Computed values

| Crystal | Space group | Theory | Result |
|---|---|---|---|
| GeSi | C2/m, no. 12 | r2SCAN | band gap pressure coefficient 12.8 meV/GPa; theoretical bandgap volume deformation potential α$_{V}$ -1.02 eV; theoretical logarithmic volume derivative of the minimum direct bandgap -0.16 eV; bulk modulus B 79.9 GPa |
| pyrochlore Hg$_{2}$Mn$_{2}$SF$_{6}$ | - | r²SCAN+U | band gap pressure coefficient 38.3 meV/GPa; theoretical bandgap volume deformation potential α$_{V}$ -3.43 eV; theoretical logarithmic volume derivative of the minimum direct bandgap -3.43 eV; logarithmic volume derivative of the magnetic moment 0.04; bulk modulus B 89.5 GPa |
| C22H34Cu2I2O4S4 | C2/m | r²SCAN+rVV10 | band gap pressure coefficient 22.7 meV/GPa; theoretical bandgap volume deformation potential α$_{V}$ -0.31 eV; theoretical logarithmic volume derivative of the minimum direct bandgap -0.82 eV; bulk modulus B 13.6 GPa |
| SrLaMnTaO$_{6}$ | Pc, no. 7 | r²SCAN+U | band gap pressure coefficient -49.3 meV/GPa; theoretical bandgap volume deformation potential α$_{V}$ 7.34 eV; theoretical logarithmic volume derivative of the minimum direct bandgap 7.40 eV; logarithmic volume derivative of the magnetic moment 0.08; bulk modulus B 149 GPa |